r2SCAN+rVV10 run on cubic sodium hexafluoroscandate (Ia-3) finished: volume of the unit cell (Z = 8) = 1084 Å³, volume per atom = 13.55 Å³
PBE+U run on orthorhombic Sr3Mn2O5 (strontium manganese oxide) (Immm) finished: cell volume V (Z = 2) = 307.0 Å³
DFT-PBEsol run on monoclinic GeTiO4 (Cc) finished: unit cell volume = 506.2 Å³, number of formula units Z = 4
DFT-r2SCAN run on monoclinic Ca2ZnRu2 intermetallic (C2/m) finished: cell volume V = 206.0 Å³, number of formula units Z = 2
MS0 run on rhombohedral Sc2GeS (R-3m) finished: volume of the conventional unit cell (hexagonal axes) = 234.6 Å³, number of atoms in the cell = 12
DFT-PBEsol run on rhombohedral KHCl2 (R-3m) finished: unit-cell volume (hexagonal axes) = 363.5 Å³, number of atoms in the cell = 12
DFT-r2SCAN run on cubic germanium tetrachloride (I-43m) finished: cell volume V = 378.7 Å³, number of formula units Z = 2
SevenNet-0 (machine-learned potential) run on orthorhombic Ba2InGaO5 (barium indium gallium oxide) (Ima2) finished: unit cell volume (Z = 4) = 591.2 Å³
DFT-PBEsol run on hexagonal SrPa2Pt3P3 (strontium protactinium platinum phosphide) (P-6m2) finished: unit cell volume = 175.0 Å³, number of formula units Z = 1
optB88-vdW run on fluorite-type AuGa2 finished: unit cell volume = 242.6 Å³, number of atoms in the cell = 12
DFT-r2SCAN run on cubic beryllium aluminate (Fd-3m) finished: volume of the conventional unit cell = 454.7 Å³, number of atoms in the cell = 56
DFT-PBEsol run on RbPbI3 (Pnma) finished: cell volume (20 atoms) = 837.8 Å³, volume per atom = 41.89 Å³